DFT results

PdPtGa4 (P4/mmm)
functional: r²SCAN
width of hyperbolic range: 0.00 eV
mean interband ε2 from 800 to 2500 nm: 18

Y<sub>2</sub>Co<sub>2</sub>Pd (No. 139)
functional: GGA-PBEsol
bulk modulus: 102 GPa

BiSbNb2O8 (I-4)
functional: DFT-LDA
hole mass (harmonic mean over directions): 1.776 m_e

Cs<sub>2</sub>CdSn (No. 63)
functional: HSE
calculated least direct gap: 0.57 eV

amorphous Si45N21C18H16 at 2.093 g/cm³
functional: r²SCAN+rVV10
remark: a learned potential made the glass; this method failed its lab check; its conductivities tend to be low
Allen-Feldman thermal conductivity (100 K): 0.316 W/(m K)
Allen-Feldman thermal conductivity (150 K): 0.473 W/(m K)
Allen-Feldman thermal conductivity (200 K): 0.585 W/(m K)
Allen-Feldman thermal conductivity (250 K): 0.664 W/(m K)
Allen-Feldman thermal conductivity (400 K): 0.797 W/(m K)
Allen-Feldman thermal conductivity (500 K): 0.841 W/(m K)

Rb2LiLaBr6 (P21/c)
functional: r²SCAN+rVV10
energy above hull: 43 meV/atom
cohesive energy: 3.70 eV/atom
density: 3.94 g/cm³
measured: Rb2LiLaBr6 (phase not stated): density 3.9 g/cm³ (Ce-doped)

LaRhSi (No. 129)
functional: PET-OMat-S (machine-learned potential)
shear modulus (Hill average): 41.75 GPa
Young's modulus (Hill average): 102.5 GPa
elastic constant C11: 158.8 GPa
elastic constant C12: 50.02 GPa
elastic constant C13: 30.25 GPa
elastic constant C33: 73.83 GPa

ordered Ti<sub>2</sub>CGe<sub>0.5</sub>Sn<sub>0.5</sub> (No. 187)
functional: SevenNet-l3i5 (machine-learned potential)
bulk modulus: 131 GPa

WRh<sub>2</sub>Pd<sub>4</sub> (No. 12)
functional: r²SCAN
formation energy: -0.09 eV/atom

Mg<sub>2</sub>Rh<sub>5</sub>B<sub>4</sub> (No. 69)
functional: r²SCAN
states at the Fermi level per eV per atom of its element (Rh 4d): 0.40
states at the Fermi level per eV per atom of its element (B 2p): 0.39

cubic Y2O3 (Ia-3), Al on Y's site next to F on O's site
functional: PBE0
binding energy (positive if they attract) (Al_Y(+1) + F_O(+1) → Al_Y–F_O(+2)): 0.30 eV
binding energy (positive if they attract) (Al_Y(0) + F_O(+1) → Al_Y–F_O(+1)): 0.53 eV
binding energy (positive if they attract) (Al_Y(0) + F_O(0) → Al_Y–F_O(0)): 0.62 eV
binding energy (positive if they attract) (Al_Y(0) + F_O(-1) → Al_Y–F_O(-1)): 0.65 eV

SmTl (No. 221)
functional: r²SCAN
vibrational free energy (50 K): 11 meV/atom
vibrational free energy (100 K): 0.0 meV/atom
vibrational free energy (200 K): -37 meV/atom
vibrational free energy (298 K): -87 meV/atom
vibrational free energy (600 K): -285 meV/atom
vibrational free energy (1000 K): -607 meV/atom

La<sub>2</sub>CuS<sub>4</sub> (No. 14)
functional: HSE
electronic permittivity: 6.92
refractive index: 2.63
birefringence: 0.054
reflectance below the gap: 0.202
electronic polarisability: 24.6 Å³ per formula unit

EuGaGe (P63/mmc)
functional: r²SCAN
field gradient Vzz (Ga): 1.17 ×10²¹ V/m²
field gradient's asymmetry (Ga): 0.06
quadrupole coupling size (Ga): 4.83 MHz
highest NQR line (Ga): 2.42 MHz
field gradient Vzz (Ge): -3.17 ×10²¹ V/m²
field gradient's asymmetry (Ge): 0.04

RhPt(110) surface (No. 141), 8.2 Å thick layer
functional: rev-vdW-DF2
calculated band gap: 0.00 eV

C<sub>22</sub>H<sub>38</sub>F<sub>6</sub>MnN<sub>8</sub>O<sub>4</sub>P (No. 2)
functional: r²SCAN+rVV10
hole mass (at 3° from a): 16 m_e

Ca<sub>2</sub>Fe<sub>2</sub>O<sub>7</sub> (No. 227)
functional: HSE
calculated gap of one spin: 1.59 eV

YRh2IrGa4 (R-3m), 193Ir Mössbauer spectrum
functional: r²SCAN
isomer shift against Ir metal (Ir): -0.98 mm/s

Ba<sub>8</sub>Bi<sub>4</sub>O<sub>17</sub> (No. 1), holes
functional: HSE06 + SOC
Seebeck coefficient at 900 K (doping 1e+18 per cm³): 574 μV/K
Seebeck coefficient at 900 K (doping 1e+19 per cm³): 375 μV/K
Seebeck coefficient at 900 K (doping 1e+20 per cm³): 178 μV/K
Seebeck coefficient at 900 K (doping 1e+21 per cm³): 12 μV/K

ordered CdGa<sub>0.5</sub>Al<sub>0.5</sub> (No. 12)
functional: r²SCAN
mean distance from the Cd site to its 12 nearest neighbours: 3.040 Å

Fe2GaC (P-6m2)
functional: PET-OMat-S (machine-learned potential)
volume: 10.7 Å³/atom

NaY2TaO6 (R3)
functional: HSE
calculated band gap: 6.18 eV

Sc<sub>2</sub>GeP (No. 141)
functional: r²SCAN
formation energy: -1.13 eV/atom

C<sub>8</sub>H<sub>2</sub>O<sub>4</sub>Cl<sub>4</sub> (No. 14)
functional: r²SCAN+rVV10 shifted to the HSE06 gap
refractive index at long wavelengths: 1.82
electronic permittivity: 3.33
refractive index at 589 nm: 1.87
birefringence at long wavelengths: 0.227
birefringence at 589 nm: 0.259
Abbe number: 22

CaLa<sub>5</sub> (No. 123)
functional: r²SCAN
magnetic moment: 0.00 μB/atom

HgBeS<sub>2</sub> (No. 33), hydrogen interstitial defect (H<sub>i</sub>), optimal growth conditions for forming the defect
functional: r²SCAN with HSE06 band edges
remark: further charges may be stable
formation energy with Fermi level in mid gap: 1.24 eV

ordered In<sub>0.5</sub>Al<sub>0.5</sub>N (No. 166), at a pressure of 10 GPa
functional: r²SCAN
calculated band gap: 2.88 eV
measured: In0.5Al0.5N (alloy, wurtzite, P63mc): optical gap 2.56 eV (film, sputtered on sapphire, degenerate n-type 10^20-10^21 cm-3, Burstein-Moss shifted)

Ti<sub>3</sub>Ni<sub>4</sub>Si<sub>4</sub> (No. 71)
functional: r²SCAN
states at the Fermi level per eV per atom of its element (Ti 3d): 0.31
states at the Fermi level per eV per atom of its element (Ni 3d): 0.14
states at the Fermi level per eV per atom of its element (Si 3p): 0.050

Cs<sub>2</sub>Zr(IO<sub>3</sub>)<sub>6</sub> (No. 148)
functional: r²SCAN
calculated band gap: 3.87 eV

Mg<sub>2</sub>ZnS<sub>2</sub>Te (No. 36)
functional: GGA-PBEsol
density: 3.477 g/cm³
mean distance to the nearest neighbour: 2.423 Å
lattice constant a: 12.15 Å
lattice constant b: 7.141 Å
lattice constant c: 6.733 Å
mean distance from Te to its 4 nearest neighbours: 2.700 Å

Ba4Zn3Si5 (P-6m2)
functional: r²SCAN
plasma frequency: 3.09 eV
rms Fermi velocity: 5.10 ×10⁵ m/s
resistivity times mean free path: 28.7 ×10⁻¹⁶ Ω m²
lowest plasma frequency: 0.41 eV
highest plasma frequency: 3.78 eV
resistivity times mean free path along best axis: 19.3 ×10⁻¹⁶ Ω m²

V<sub>5</sub>Mo<sub>4</sub>Al (No. 123)
functional: r²SCAN
electrons per atom (filled shells, V 3d): 3.9
band centre from the Fermi level (filled shells, V 3d): -1.71 eV
electrons per atom (filled shells, Mo 4d): 5.4
band centre from the Fermi level (filled shells, Mo 4d): -2.22 eV
electrons per atom (filled shells, Al 3p): 2.5
band centre from the Fermi level (filled shells, Al 3p): -3.09 eV